Calculated properties

PbFCl-type LaSF by r2SCAN => volume of the unit cell (6 atoms) 114.2 Å³